orthorhombic F1 K2 O5 Ta1 Tc1 (Cmmm) by r²SCAN -> formation energy -2.50 eV/atom
hexagonal Ag1 Bi1 Ca1 (P63mc), lanthanum substituting for calcium (La_Ca), at the defect's most favorable μ limit by r2SCAN+rVV10 with HSE06 band edges -> formation energy with Fermi level at valence band top (charge +1) 0.72 eV, formation energy with Fermi level at valence band top (charge 0) 0.84 eV
orthorhombic I5 K1 Tl4 (Immm) by r2SCAN+rVV10 -> calculated band gap 2.59 eV
monoclinic As4 Hf1 Ni2 Pd2 Ti1 Zr1 (Pm) by r²SCAN -> states at the Fermi level per eV per atom of its element (Hf 5d) 0.17, states at the Fermi level per eV per atom of its element (Zr 4d) 0.20, states at the Fermi level per eV per atom of its element (Ti 3d) 0.34, states at the Fermi level per eV per atom of its element (Ni 3d) 0.14, states at the Fermi level per eV per atom of its element (Pd 4d) 0.070, states at the Fermi level per eV per atom of its element (As 4s) 0.004